First-principles data

* Ni₉Ga₂Ge in P4/mmm, no. 123: DFT (r2SCAN) electrons per atom (filled shells, Ge 4s) 1.5, band centre from the Fermi level (filled shells, Ge 4s) -9.69 eV, electrons per atom (filled shells, Ge 4p) 3.0, band centre from the Fermi level (filled shells, Ge 4p) -4.95 eV
* BaAg₂Hg₂O₄ in P4/nbm, no. 125: DFT (r2SCAN) vibrational free energy (50 K) 40 meV/atom, vibrational free energy (100 K) 34 meV/atom, vibrational free energy (200 K) 11 meV/atom, vibrational free energy (298 K) -21 meV/atom, vibrational free energy (600 K) -160 meV/atom, vibrational free energy (1000 K) -402 meV/atom
* BiPtTe in P213: DFT (r2SCAN) electron phonon coupling lambda 0.44, three lowest branches share of lambda 16 %, superconducting temperature 0.34 K, superconducting temperature anisotropic 0.41 K, superconducting temperature by McMillan's formula 0.39 K, superconducting temperature by Allen and Dynes formula 0.40 K [observed: BiPtTe (pyrite type): superconducting temperature 1.15 K]
* C₅FeO₅ in C2/c, no. 15: rVV10 (remark: doubtful) hole mass (harmonic mean over directions) 5.855 m_e
* C15 HfCo₂: DFT (r2SCAN) (remark: metallic, and in good metals electrons carry most of the heat) bulk over shear modulus 2.05, longitudinal sound speed 5.03 km/s, transverse sound speed 2.73 km/s, mean sound speed 3.05 km/s, Debye temperature 380 K, minimum lattice thermal conductivity 1.0 W/(m K) [observed: Debye temperature 368 K (from elastic constants)]
* Y₂HfN₃ in Immm, no. 71: DFT (r2SCAN) bulk modulus 203 GPa
* Fe₃Mo₅N₈ in C2/m, no. 12: DFT (r2SCAN) magnetic moment 0.0 μB/atom
* K₂HgBr₄ in C2/m, no. 12: hybrid DFT (HSE06) calculated band gap 2.9 eV
* Mn₂FeGa₃ in Cmce, no. 64: DFT (r2SCAN) nearest neighbours (Fe–Ga) 2.64 Å, nearest neighbours (Mn–Ga) 2.65 Å
* Sr3ZnBi2O9 in P-3m1: DFT (PBEsol) (remark: without LO-TO splitting) highest zone-center phonon 678 cm-1
* PrAlO3 in R-3c: DFT (r2SCAN) (remark: 4f levels left out) energy above hull 0.0 meV/atom, density 6.67 g/cm³
* C₁₂H₂F₈N₂S₄ in P2₁/c, no. 14: r2SCAN+rVV10 quadrupole coupling size (N) 4.81 MHz, highest NQR line (N) 4.12 MHz
* C₄H₇NO₂S in P2₁2₁2₁, no. 19: r2SCAN+rVV10 mean Bader charge (C) 0.53 e, mean Bader charge (H) 0.22 e, mean Bader charge (O) -1.28 e, mean Bader charge (N) -1.12 e, mean Bader charge (S) 0.05 e
* BeHg2Te3 in P3m1, Ag substituting for Hg (site 2 of 4), 6.25% Ag: DFT (PBEsol) calculated gap between filled and empty levels 0.000 eV
* Ti2FeNiSb2 in R3m, at 300 K: DFT (r2SCAN) lattice thermal conductivity 17 W/(m K), isotopically pure lattice thermal conductivity 17 W/(m K), lattice thermal conductivity in 100 nm grains 9.0 W/(m K), lattice thermal diffusivity 7.6 mm²/s, isochoric heat capacity 2.23 MJ/(m³ K), heat capacity weighted anharmonic linewidth percent of frequency 0.46
* Li2BaSiO4 in P63cm: hybrid DFT (HSE06) calculated least direct gap 6.31 eV
* I4̄2m Cu₂CdGeTe₄(110)/P6₃/mmc MoSe₂(0001) interface: r2SCAN+rVV10 work of separation 0.254 J/m², shortest distance across 2.42 Å, interface dipole 0.462 eV
* GaN, Be-vacancy pair (Be(Ga)–V(N)): hybrid DFT (HSE06) binding energy (positive if they attract) (Fermi level at the valence band's top) 1.99 eV, binding energy (positive if they attract) (Fermi level at mid-gap) 1.25 eV, binding energy (positive if they attract) (Fermi level at the conduction band's bottom) 1.14 eV, binding energy (positive if they attract) (between neutral defects) 3.93 eV
* NiPdF₆ in R3̄, no. 148, absolute temperature 600 K: r2SCAN+U lattice thermal conductivity (a) 5.2 W/(m K), lattice thermal conductivity (b) 5.2 W/(m K), lattice thermal conductivity (c) 7.3 W/(m K)
* Ti₂TaSn in Cmcm, no. 63: DFT (r2SCAN) density 9.15 g/cm³, energy above competing phases -5 meV/atom, states at Fermi level 0.86 per eV per atom
* K₂B₂S₇ in P1̄, no. 2, neutral K vacancy (V(K)), 44-atom host supercell, chemical potentials taken from the elemental phases: DFT (r2SCAN) formation energy 3.9 eV
* Rb₂CaZnAs₂ in Ibam, no. 72: r2SCAN+rVV10 quadrupole coupling size (Ca) 3.38 MHz, highest NQR line (Ca) 0.724 MHz, field gradient Vzz (Zn) -1.27 ×10²¹ V/m², field gradient's asymmetry (Zn) 0.95, quadrupole coupling size (Zn) 3.73 MHz, highest NQR line (Zn) 0.996 MHz
* ZnAl₃As₃S in Pmn2₁, no. 31, (210) slab: DFT (r2SCAN) surface energy 0.7 J/m2
* MgTi₂Pt₃ in Cmmm, no. 65: DFT (r2SCAN) largest spin moment within a sphere 0.74 μB
* Pm3̄m SrZrO₃(110) with an I4̄2d CuAlTe₂(110) overlayer: r2SCAN+rVV10 with HSE06 band edges valence offset (film less substrate) 3.16 eV, conduction offset (film less substrate) 0.43 eV
* SrPdTeO₆ in P312, no. 149, (112̄0) slab, outermost layer a half layer of O, subsurface a half layer of O and O, from the bulk band edges: DFT (r2SCAN) surface electron affinity 5.2 eV
* Rb₂NiH₄ in I4/mmm, no. 139, (100) slab, 8.8 Å thick film: DFT (r2SCAN) surface ionization energy 3.2 eV
* Y₂Zn₂Pb in P4/mbm, no. 127: r2SCAN-L (remark: doubtful) density of states within about 0.2 eV of the Fermi level 0.439 states/eV per atom
* Hf₂Co₆B in Fm3̄m, no. 225: PBEsol+DMFT largest lasting moment of a d shell in the paramagnet 0.256 μB, largest instantaneous moment of a d shell 1.425 μB, mass enhancement of the quasiparticles 1.559
* quartz (SiO₂) in P3₂21, no. 154, oxygen divacancy (V(O)–V(O)): PBE0 (remark: v_O–v_O(+4) may not be converged) binding energy (positive if they attract) (v_O(+2) + v_O(+2) → v_O–v_O(+4)) 0.59 eV
* BaTeS₃ in Pnma, no. 62, Te vacancy (V(Te)): hybrid DFT (HSE06) transition level above valence band (+2/+1) 0.56 eV, transition level below conduction band (+2/+1) 2.13 eV, transition level above valence band (+1/0) 0.78 eV, transition level below conduction band (+1/0) 1.90 eV, transition level above valence band (0/-2) 2.05 eV, transition level below conduction band (0/-2) 0.63 eV
* YbMgGa₄ in P6̄m2, no. 187, conduction electrons: HSE06 + spin-orbit coupling Seebeck coefficient at 900 K (doping 1e+18 per cm³) -22 μV/K, Seebeck coefficient at 900 K (doping 1e+19 per cm³) -22 μV/K, Seebeck coefficient at 900 K (doping 1e+20 per cm³) -22 μV/K, Seebeck coefficient at 900 K (doping 1e+21 per cm³) -22 μV/K